compound; space group; system; method; remark; result; measured
cubic CdAl₃N; Pm-3m, cubic; lattice fixed to that of CdSc₃N; HSE; -; lowest ω_opt(Γ) (< 0 if imaginary) -257.3 cm⁻¹; -
hexagonal LaNi₄B; P6/mmm, hexagonal; -; r²SCAN; -; "partial DOS of La 5d states at E_F per eV and La atom 0.37; partial DOS of La 4f states at E_F per eV and La atom 0.044; partial DOS of Ni 3d states at E_F per eV and Ni atom 0.35; partial DOS of B 2p states at E_F per eV and B atom 0.22"; -
tetragonal Nb₂Ir₉Cu; P4/mmm, tetragonal; -; r²SCAN; -; "reflectance at a wavelength of 450 nm 66 %; reflectance at a wavelength of 550 nm 61 %; reflectance at a wavelength of 633 nm 62 %; reflectance at a wavelength of 650 nm 62 %"; -
monoclinic Ca₂IrSb₂; C2/m, monoclinic; -; r²SCAN+rVV10; -; atomic volume 24.8 Å3/atom; -
tetragonal Y₂ScAgC; P4/mmm, tetragonal; -; r²SCAN; -; "volume-normalized absorption cross section of a small nanosphere in water (400–700 nm) 18 μm²/μm³; volume-normalized absorption cross section of a small nanosphere in water (700–1350 nm) 7.9 μm²/μm³"; -
orthorhombic Tl₄BaS₇; Pmn2₁, orthorhombic; -; r²SCAN+rVV10; -; heat of formation -0.58 eV/atom; -
monoclinic Sr₂PdZrO₆; P2₁/c, monoclinic; -; r²SCAN; -; "K/G 2.05; v_l 6.82 km s⁻¹; shear sound velocity 3.71 km s⁻¹; average acoustic velocity 4.13 km s⁻¹; Debye temperature 524 K; minimum lattice thermal conductivity κ_min 1.4 W/mK"; -
inverse trirutile Cr₂TeO₆; -; -; r²SCAN+U; -; "frequency of the highest phonon mode 794 cm⁻¹; mean vibrational frequency 433 cm⁻¹; Debye temperature Θ_D based on the mean phonon frequency ⟨ω⟩ 830 K; largest phonon band gap 79 cm⁻¹; energy of zero-point lattice vibrations 80.5 meV per atom; constant-volume specific heat (Cv, 298 K) 0.476 J g⁻¹ K⁻¹"; -
Ca2Cu6As5; I4/mmm; -; the RPA on formation and cohesion (on r²SCAN's orbitals); from grey As; random-phase-approximation (RPA) formation energy -0.416 eV/atom; -
rhombohedral Sc₂CF₂; R-3m, rhombohedral; -; HSE; -; "calculated E_g^dir 2.33 eV; bandgap calculated with spin–orbit coupling (SOC) 1.82 eV"; -
Cu2P7; C2/m; electrons; r²SCAN + spin-orbit coupling; The undoped crystal's own electrons and holes change the coefficient by 10 μV/K or more up to 10¹⁹ per cm³ at 900 K, and the second set's often at heavier doping and lower temperature too. Those values hang on the gap, and on giving electrons and holes the same relaxation time. r2SCAN usually makes a gap too narrow; "maximum power factor divided by relaxation time at 300 K 8.9 ×10¹⁰ W/(m K² s); maximum power factor divided by relaxation time at 600 K 20 ×10¹⁰ W/(m K² s)"; -
rhombohedral ordered Cd₀.₅Zn₀.₅Se; R3m, rhombohedral; -; r²SCAN+rVV10; -; "ab-plane effective electron mass 0.11 m_0; effective electron mass in the c direction 0.12 m_0"; -
orthorhombic Mg₂ZnO₃; Immm, orthorhombic; -; HSE; -; calculated bandgap energy 4.76 eV; -
monoclinic NaCa₂SbCl₈; P2/m, monoclinic; -; r²SCAN+rVV10; -; "average Bader volume of Na 9.2 Å^3; average Bader volume of Ca 13.3 Å^3; average Bader volume of Sb 18.6 Å^3; average Bader volume of Cl 33.6 Å^3"; -
Zn2SbTi3O8; R-3m; +2% biaxial strain in the (10-10) plane; HSE; doubtful: the cells may differ in a second way, such as a distortion that only some of them made, so their differences needn't come from the stated change; "energy relative to the unstrained structure 0.179 meV per atom; average in-plane normal stress (+ tensile, − compressive) 3.514 GPa"; -
Fd-3m La2Zr2O7(110) on F-43m DyNiSb(110); -; -; r²SCAN+rVV10; -; "work of separation (WoS) 0.950 J m⁻²; shortest interatomic distance across the interface 2.00 Å; interfacial dipole -1.08 eV"; -
trigonal MgGa₂Ge₂; P-3m1, trigonal; -; r²SCAN; metallic, and in good metals electrons carry most of the heat; "K/G 3.90; v_l 3.93 km s⁻¹; shear sound velocity 1.72 km s⁻¹; average acoustic velocity 1.94 km s⁻¹; Debye temperature 213 K; minimum lattice thermal conductivity κ_min 0.56 W/mK"; -
YIrCuSi2; I-4m2; -; r²SCAN; -; "optical dielectric constant (real part, 633 nm) -3.3; imaginary dielectric function ε_2(633 nm) 11"; -
monoclinic CuAs₂; P2₁/c, monoclinic; -; r²SCAN; -; "density ρ 6.08 g/cm^3; decomposition energy (negative if stable) 4 meV per atom; cohesive energy 3.22 eV/atom"; density = 5.97 g/cm³ (paxite, calculated from X-ray cell)
orthorhombic Ba₂PtAuIn₄; Amm2, orthorhombic; -; r²SCAN; -; B_0 47 GPa; -
tetragonal Sc₂PtAg; P4/mmm, tetragonal; -; r²SCAN; -; "average Bader volume of Sc 10.9 Å^3; average Bader volume of Pt 28.4 Å^3; average Bader volume of Ag 24.1 Å^3"; -
monoclinic Rb₂Y₂TiSe₆; C2/m, monoclinic; -; r²SCAN+rVV10; -; "electron effective mass along b 1.5 m_0; electron effective mass at 2° from the a axis 1.7 m_0; electron effective mass in a direction tilted 2 degrees from the perpendicular to the ab plane 9.4 m_0"; -
cubic MoZn₇; Fm-3m, cubic; compare: mixture; RPBE; -; DFT-RPBE band gap energy E_g 0.00 eV; -
beta-K2SO4-type Cs2SeO4; Pnma; -; r²SCAN; -; "frequency of the highest phonon mode 892 cm⁻¹; highest LO phonon frequency at Γ 892 cm⁻¹; mean vibrational frequency 293 cm⁻¹; Debye temperature Θ_D based on the mean phonon frequency ⟨ω⟩ 562 K; largest phonon band gap 403 cm⁻¹; energy of zero-point lattice vibrations 54.5 meV per atom"; -
hexagonal La₅Pb₃Se; P6₃/mcm, hexagonal; -; r²SCAN; -; B_0 53 GPa; -
Cu2PuBr8; C2/m; -; r²SCAN+U+rVV10; -; μ_0M 0.14 T; -
tetragonal BaLaCo₂O₅; P4/mmm, tetragonal; -; SevenNet-l3i5 (machine-learned potential); -; atomic volume 13.7 Å3/atom; -
tetragonal Zr₃MnRu₂; P4/mmm, tetragonal; -; r²SCAN; -; "average QTAIM charge of Zr 1.36 e; average QTAIM charge of Mn -0.89 e; average QTAIM charge of Ru -1.59 e"; -
BiAsO4; P21/c; holes; HSE06 + spin-orbit coupling; -; "maximum power factor divided by relaxation time at 300 K 18 ×10¹⁰ W/(m K² s); maximum power factor divided by relaxation time at 600 K 21 ×10¹⁰ W/(m K² s); maximum power factor divided by relaxation time at 900 K 22 ×10¹⁰ W/(m K² s)"; -
AgAlSe₂(101) deposited on CuBSe₂(101); -; -; r²SCAN+rVV10; -; "work of separation (WoS) 0.684 J m⁻²; shortest interatomic distance across the interface 2.30 Å; interfacial dipole 0.317 eV"; -
rhombohedral Y₈AsTe₄S₃; R-3m, rhombohedral; -; r²SCAN+rVV10; -; "reflectance at a wavelength of 450 nm 24 %; reflectance at a wavelength of 550 nm 36 %; reflectance at a wavelength of 633 nm 43 %; reflectance at a wavelength of 650 nm 43 %"; -
triclinic CaCdSi₂O₆; P-1, triclinic; -; r²SCAN; -; "distance to the convex hull 0.0 meV per atom; cohesive energy 5.78 eV/atom; density ρ 3.90 g/cm^3"; -